Computed values

tetragonal Li2Zn2AsP (space group P-4m2, No. 115) / PET-OMAD-S (machine-learned potential) / speed of sound (shear waves, polycrystal) 3.296 km s⁻¹ / Debye temperature from elastic constants 429.4 K